Compound & Method & Remark & Result \\
\hline
hexagonal BaAg5 (0001) grown on cubic TiN (100), coincidence cell 2 & r²SCAN+rVV10 & - & work of separation 1.20 J/m²; shortest distance across 2.40 Å; contact potential 1.26 eV \\
P4/mmm NbRu(110) on I41/a SrAu2O4(112) & r²SCAN+rVV10 & this method failed a lab check: work of separation & work of separation 5.67 J/m² \\
fcc Cu (110) grown on rhombohedral RbIO3 (11-20) & r²SCAN+rVV10 & this method failed a lab check: work of separation & work of separation 0.80 J/m² \\
rhombohedral NaInS2 (10-14) grown on rhombohedral SbI3 (01-12) & r²SCAN+rVV10 & - & work of separation 0.309 J/m²; shortest distance across 2.71 Å; interface dipole -0.498 eV \\
cubic BP (110) grown on tetragonal MgF2 (110) & r²SCAN+rVV10 & - & work of separation 0.20 J/m²; shortest distance across 1.58 Å; interface dipole 0.83 eV \\
trigonal Sc2C (0001) grown on fcc Al (100), coincidence cell 4 & r²SCAN+rVV10 & - & work of separation 3.02 J/m²; shortest distance across 2.91 Å; contact potential 0.0725 eV \\
B2 VTc (111) grown on rhombohedral NiBr2 (0001) & r²SCAN+rVV10 & this method failed a lab check: work of separation & work of separation 1.23 J/m² \\
orthorhombic TiSi (110) grown on tetragonal TiGa3 (101) & r²SCAN+rVV10 & - & work of separation 2.90 J/m²; shortest distance across 2.42 Å; contact potential -0.454 eV \\
Os(0001) on Zr-ended ZrB2(0001) (aluminium diboride structure) & r²SCAN+rVV10 & - & work of separation 5.60 J/m²; work of adhesion (at most twice the metal's surface energy) 5.60 J/m²; contact angle 58 degrees; spacing 2.46 Å \\
cubic TlBr (110) grown on α-SrTa2O6 (100) & r²SCAN+rVV10 & - & work of separation 0.825 J/m²; shortest distance across 2.54 Å; interface dipole -0.0189 eV \\
hexagonal Zr5Ge3 (0001) grown on rhombohedral KSmS2 (0001) & r²SCAN+rVV10 & this method failed a lab check: work of separation & work of separation 0.905 J/m² \\
cubic Li3Sb (110) grown on tetragonal CuGaSe2 (110) & r²SCAN+rVV10 & - & work of separation 0.732 J/m²; shortest distance across 2.51 Å; interface dipole -0.553 eV \\
orthorhombic AlGaN2 (100) [wurtzite (11-20)] grown on monoclinic TiS3 (001) & r²SCAN+rVV10 & - & work of separation 0.43 J/m²; shortest distance across 2.68 Å; interface dipole 0.49 eV \\
P-43m Cu3TaTe4(110) on I-42d CuInSe2(110) & r²SCAN+rVV10 & - & work of separation 0.616 J/m²; shortest distance across 2.34 Å; interface dipole -0.179 eV \\
fcc Pt (100) grown on D03 Fe3Al (110), coincidence cell 3 & r²SCAN+rVV10 & - & work of separation 5.28 J/m²; shortest distance across 2.47 Å; contact potential 0.981 eV \\
bcc Li (100) grown on cubic LaTe (100) & r²SCAN+rVV10 & - & work of separation 0.618 J/m²; shortest distance across 2.71 Å; contact potential 0.271 eV \\
HfO2 (011) [Pbca] grown on orthorhombic SiSe2 (100) & r²SCAN+rVV10 & - & work of separation 0.29 J/m²; shortest distance across 2.76 Å; interface dipole 0.35 eV \\
P31c Si3N4(10-10) on R-3m NaLuS2(10-14) & r²SCAN+rVV10 & - & work of separation 1.27 J/m²; shortest distance across 2.13 Å; interface dipole 0.497 eV \\
Fm-3m BaF2(110) on I41/amd ZrSiO4(100) & r²SCAN+rVV10 & - & work of separation 0.968 J/m²; shortest distance across 2.09 Å; interface dipole -2.34 eV \\
rhombohedral AlF3 (01-12) grown on rutile CoF2 (100) & r²SCAN+rVV10 & - & work of separation 1.33 J/m²; shortest distance across 1.82 Å; interface dipole 2.01 eV \\
Fm-3m BaO(100) on P63/mmc WS2(0001) & r²SCAN+rVV10 & - & work of separation 0.45 J/m²; shortest distance across 3.47 Å; interface dipole -1.31 eV \\
X1-La2SiO5 (100) grown on tetragonal Ca2ZnN2 (001) & r²SCAN+rVV10 & - & work of separation 1.26 J/m²; shortest distance across 2.47 Å; interface dipole 0.30 eV \\
orthorhombic SrSnO3 (010) grown on tetragonal HfO2 (001) & r²SCAN+rVV10 & - & work of separation 1.65 J/m²; shortest distance across 1.97 Å; interface dipole -0.76 eV \\
orthorhombic Bi2S3 (100) grown on perovskite GdGaO3 (001) & r²SCAN+rVV10 & - & work of separation 0.82 J/m²; shortest distance across 2.44 Å; interface dipole -0.07 eV \\
orthorhombic GeSe (100) grown on cubic ScPdSb (110) & r²SCAN+rVV10 & - & work of separation 0.90 J/m²; shortest distance across 2.49 Å; interface dipole -0.11 eV \\
CaCu5-type ThIr5 (10-10) grown on fcc Al (111) & r²SCAN+rVV10 & - & work of separation 4.04 J/m²; shortest distance across 2.36 Å; contact potential 1.46 eV \\
GaSe (0001) [P63/mmc] grown on tetragonal ZnSiAs2 (110) & r²SCAN+rVV10 & - & work of separation 0.205 J/m²; shortest distance across 3.58 Å; interface dipole -0.0453 eV \\
tetragonal PtS (101) grown on rhombohedral CdCN2 (01-12) & r²SCAN+rVV10 & - & work of separation 0.84 J/m²; shortest distance across 2.21 Å; interface dipole 1.21 eV \\
fcc Au (100) grown on cubic LaN (100) & r²SCAN+rVV10 & this method failed a lab check: work of separation & work of separation 1.74 J/m² \\
tetragonal CdSnAs2 (101) grown on tetragonal AgInSe2 (101), coincidence cell 2 & r²SCAN+rVV10 & - & work of separation 0.67 J/m²; shortest distance across 2.57 Å; interface dipole -0.09 eV \\
HfO2 (010) [Pbca] grown on tetragonal KrF2 (101) & r²SCAN+rVV10 & - & work of separation 1.89 J/m²; shortest distance across 1.92 Å; interface dipole -0.96 eV \\
Pm-3m PrCd(100) on P-3m1 SrMg2As2(10-11), fit 3 & r²SCAN+rVV10 & this method failed a lab check: work of separation & work of separation 1.05 J/m² \\